Crystal; Functional; Cell volume [Å³]; Number of formula units Z; Volume per atom [Å³]
cubic Sc2O3; SCAN; 945.6; 16; 11.82